According to r2SCAN meta-GGA, Ga5HfRh6 in Cmmm has an imaginary part of the interband dielectric function at 3 eV of 16 and an imaginary part of the interband dielectric function at 5 eV of 9.0.
At the r2SCAN+U+rVV10 level, NiO6SnZr in P2_12_12_1 shows a magnetization M of 0.00 μ_B/atom.
According to r2SCAN meta-GGA, D022 VNi3 in I4/mmm has an enthalpy of formation of -0.23 eV/atom.
At the r2SCAN meta-GGA level, Zn2Ti3O8 in C2/m shows a pressure coefficient of the band gap dE_g/dP of 3.6 meV/GPa, a calculated ∂E_g/∂(ln V) of -0.53 eV, a calculated direct-gap volume deformation potential a_V of 0.21 eV and a B of 150 GPa.
At the r2SCAN+rVV10 with HSE06 band edges level, F on Te's site in Ba6Te3SeS2 in C2/m (site 4g at 0 0.34 0) shows a charge-state transition level (0/+1) referenced to the VBM of 2.31 eV and a charge-state transition level (0/+1) under the CBM of 0.04 eV.
According to WC, TaCu3 in Pm-3m has a lowest zone-center optical phonon frequency (negative if imaginary) of 107.7 cm-1.
At the r2SCAN meta-GGA level, CrGa2Nb6 in P-62m shows a shortest Nb–Cr bond length of 2.50 Å and a shortest Nb–Ga bond length of 2.74 Å.
At the DD-RSH-CAM level, an oxygen vacancy defect (Vac_O) in O8P2SnSr in C2/c (crystallographic site 8f, atomic coordinates (0.05, 0.28, 0.1)) (remark: further charges may be stable) shows a charge-state transition level (0/+2) referenced to the VBM of 4.89 eV and a charge-state transition level (0/+2) under the CBM of 3.50 eV.
At the r2SCAN meta-GGA level, CSiSn in Imm2 shows an average volume per atom of 17.1 Å3/atom.
According to r2SCAN meta-GGA, Si in dilute solid solution in Co2N in Pnnm (remark: it replaces Co; with a chemical potential of 0.0 eV for the replaced atom) has an E_sol relative to the pure solute element of 0.07 eV.
According to r2SCAN+rVV10, Br6GeInSc in P312 has an absolute value of eQV_zz/h at the indium nucleus of 10.9 MHz, a highest nuclear quadrupole resonance frequency of indium of 1.81 MHz, an EFG tensor eigenvalue V_zz for Ge of -0.041 ×10²¹ V/m², a Ge-site field-gradient asymmetry parameter of 0.00, an absolute value of eQV_zz/h at the germanium nucleus of 0.195 MHz and a highest nuclear quadrupole resonance frequency of germanium of 0.033 MHz.
According to r2SCAN+rVV10 shifted to the HSE06 gap, ZrTe2Br5 in C2/m has a refractive index for 589 nm light polarised parallel to the b-axis of 1.76, a refractive index at 589 nm for light polarized at 6° to a of 1.70 and an index of refraction at 589 nm almost perpendicular to the ab-plane of 2.46.
At the r2SCAN meta-GGA level, Cs2DyNp3O12 in R-3m shows an enthalpy of formation of -2.96 eV/atom.
At the r2SCAN meta-GGA level, Ba4Am3O10 in I4/mmm shows a shortest Am–O bond length of 2.17 Å and a shortest Ba–O bond length of 2.55 Å.
According to r2SCAN meta-GGA, BaYCuSeS2 in Cmcm has an average volume per atom of 24.5 Å3/atom.
At the r2SCAN+U shifted to the HSE06 gap level, Ba4Cr2MoO12W in R-3m shows a calculated excess of the optical onset over the energy gap of 0.57 eV, a direct absorption edge (α = 10 μm⁻¹) of 2.27 eV, a direct optical absorption coefficient α at λ = 589 nm of 3.0 per μm and an ideal solar conversion efficiency of a 0.5 micron thick PV cell without phonon-assisted absorption of 13.8 %.